DFT results

With r²SCAN+rVV10, we obtain for HfZrSnO6 (P21/c) (no spin) a density ρ of 7.65 g/cm³ and an E_coh of 6.87 eV per atom.
Calculations on MgSnF6 (#225) with r2SCAN meta-GGA yield a density ρ of 3.503 g/cm³, an avg. NN distance rNN of 1.965 Å, a lattice parameter along the a axis of 7.869 Å and a ⟨dNN⟩ (Sn site, 6-fold coordination) of 1.970 Å.
Calculations on Zr3TaSi2 (#42) with r2SCAN meta-GGA yield a density ρ of 7.70 g/cm³, a formation energy ΔEcp relative to the most competing phases of 44 meV atom⁻¹, an E_coh of 6.49 eV per atom and a DOS at the Fermi level of 0.41 per eV per atom.
With a learned potential, we obtain for amorphous Si85Sc10Y5 oxide a density ρ of 2.388 g/cm³, a total atomic number density of 66.143 atoms/nm³ and a mean cation coordination number of 4.190.
Calculations on SrPd2Au (#166) with r2SCAN meta-GGA yield a density ρ of 9.050 g/cm³, an avg. NN distance rNN of 2.747 Å, a lattice parameter along the a axis of 4.617 Å, a cell parameter along the c axis of 14.83 Å and a ⟨dNN⟩ (Sr site, 2-fold coordination) of 2.894 Å.
With r2SCAN meta-GGA, we obtain for Sr2Pt4CuAs3 (#115) a density ρ of 10.6 g/cm³.
Calculations on Mg2O (#225) with r2SCAN meta-GGA yield a density ρ of 2.52 g/cm³, an E_coh of 2.85 eV per atom and a DOS at the Fermi level of 0.036 per eV per atom.
With r²SCAN+U, we obtain for Fe4Ti2O9 (#1) a density ρ of 4.90 g/cm³ and a formation energy ΔEcp relative to the most competing phases of 7 meV atom⁻¹.
With r2SCAN meta-GGA, we obtain for LaSc3As2P2 (#35) (superlattice period 2 + 2) a density ρ of 4.582 g/cm³, an avg. NN distance rNN of 2.730 Å, a lattice parameter along the a axis of 7.914 Å, a lattice parameter b of 11.20 Å, a cell parameter along the c axis of 7.938 Å and an average nearest-neighbor distance around As (CN = 6) of 2.828 Å.
With r²SCAN+rVV10, we obtain for amorphous Ga0.6Sn0.4O1.7 (remark: a learned potential made the glass) a density ρ of 5.918 g/cm³, an E of 123.468 GPa, a mean cation coordination number of 5.141, a mean bond distance of 1.975 Å and a formation energy E_f of -1.881 eV per atom.
Calculations on Mn4N3 (#139) with r2SCAN meta-GGA yield a density ρ of 6.14 g/cm³, a formation energy ΔEcp relative to the most competing phases of 27 meV atom⁻¹, an E_coh of 4.46 eV per atom and a DOS at the Fermi level of 0.34 per eV per atom.
With r2SCAN meta-GGA, we obtain for Rb3GdBr6 (#5) a density ρ of 3.23 g/cm³, a formation energy ΔEcp relative to the most competing phases of 36 meV atom⁻¹ and an E_coh of 3.48 eV per atom.
With r2SCAN meta-GGA, we obtain for CoIr3Ge2 (P-6m2) a density ρ of 15.77 g/cm³, an avg. NN distance rNN of 2.481 Å, a lattice parameter along the a axis of 4.158 Å, a cell parameter along the c axis of 5.490 Å and a ⟨dNN⟩ (Co site, 3-fold coordination) of 2.401 Å.
With r²SCAN+U+rVV10, we obtain for CuGa2(SeO3)4 (#14) a density ρ of 4.61 g/cm³ and a formation energy ΔEcp relative to the most competing phases of -15 meV atom⁻¹.
Calculations on Mn2AlGe2 (P63/mmc) with r2SCAN meta-GGA yield a density ρ of 6.07 g/cm³, a formation energy ΔEcp relative to the most competing phases of 227 meV atom⁻¹, an E_coh of 3.53 eV per atom and a DOS at the Fermi level of 0.52 per eV per atom.
With r2SCAN meta-GGA, we obtain for Cu2ScAlO4 (#15) a density ρ of 4.86 g/cm³, a formation energy ΔEcp relative to the most competing phases of 46 meV atom⁻¹ and an E_coh of 5.75 eV per atom.
Calculations on HfVO3 (#148) with r²SCAN+U yield a density ρ of 7.78 g/cm³ and a formation energy ΔEcp relative to the most competing phases of 61 meV atom⁻¹.
Calculations on PrPt5 (P6/mmm) with r2SCAN meta-GGA yield a density ρ of 16.67 g/cm³, a formation energy ΔEcp relative to the most competing phases of -71 meV atom⁻¹ and a DOS at the Fermi level of 0.66 per eV per atom.
Calculations on Mg2Zn11 (#200) with r²SCAN+rVV10 yield a density ρ of 6.55 g/cm³, a formation energy ΔEcp relative to the most competing phases of -6 meV atom⁻¹, an E_coh of 1.78 eV per atom and a DOS at the Fermi level of 0.20 per eV per atom.
With r2SCAN meta-GGA, we obtain for Ga2Mo3O12 (#60) a density ρ of 3.79 g/cm³.
With r2SCAN meta-GGA, we obtain for Hf6ZrTiRh4 (I4mm) a density ρ of 12.28 g/cm³, an avg. NN distance rNN of 2.801 Å, a lattice parameter along the a axis of 4.574 Å, a cell parameter along the c axis of 20.96 Å, an average nearest-neighbor distance around Zr (CN = 14) of 3.063 Å and an average nearest-neighbor distance around Ti (CN = 14) of 3.063 Å.
With SCAN, we obtain for ZrAuTl (F-43m) a density ρ of 12.12 g/cm³.
With r2SCAN meta-GGA, we obtain for K2CoO2F (#164) a density ρ of 4.154 g/cm³, an avg. NN distance rNN of 2.251 Å, a lattice parameter along the a axis of 3.062 Å, a cell parameter along the c axis of 9.261 Å and a ⟨dNN⟩ (Co site, 6-fold coordination) of 1.991 Å.
Calculations on V3OF11 (#1) with r²SCAN+U+rVV10 yield a density ρ of 3.42 g/cm³.
Calculations on Ca2Al2Se3Te2 (P-3m1) with HSE06+D3 yield a density ρ of 3.966 g/cm³, an avg. NN distance rNN of 2.584 Å, a lattice parameter along the a axis of 4.187 Å, a cell parameter along the c axis of 17.27 Å and a ⟨dNN⟩ (Ca site, 6-fold coordination) of 2.926 Å.
Calculations on Ag2HgSnTe2Se2 (#5) with r²SCAN+rVV10 yield a density ρ of 6.48 g/cm³, a formation energy ΔEcp relative to the most competing phases of 41 meV atom⁻¹ and an E_coh of 2.82 eV per atom.
With r²SCAN+rVV10, we obtain for amorphous Ta0.36Ge0.28Zr0.22Hf0.14O2.18 (remark: a learned potential made the glass) a density ρ of 6.454 g/cm³, an E of 99.154 GPa, a mean cation coordination number of 5.532, a mean bond distance of 1.978 Å and a formation energy E_f of -2.897 eV per atom.
With r2SCAN meta-GGA, we obtain for Pd5AuBi4 (#79) (remark: elastically unstable) a density ρ of 12.4 g/cm³.
Calculations on beta-Pb3V2O8 with r2SCAN meta-GGA yield a density ρ of 7.01 g/cm³, a formation energy ΔEcp relative to the most competing phases of -4 meV atom⁻¹ and an E_coh of 5.19 eV per atom.
Calculations on Y4Zr3O12 (#12) with r2SCAN meta-GGA yield a density ρ of 5.36 g/cm³, a formation energy ΔEcp relative to the most competing phases of 100 meV atom⁻¹ and an E_coh of 7.29 eV per atom.
Calculations on MnFe (#74) with r2SCAN meta-GGA yield a density ρ of 7.05 g/cm³, a formation energy ΔEcp relative to the most competing phases of 98 meV atom⁻¹, an E_coh of 3.85 eV per atom and a DOS at the Fermi level of 0.45 per eV per atom.
Calculations on HfTa3C4 (#221) with r2SCAN meta-GGA yield a density ρ of 14.01 g/cm³, a formation energy ΔEcp relative to the most competing phases of 12 meV atom⁻¹, an E_coh of 8.37 eV per atom and a DOS at the Fermi level of 0.27 per eV per atom.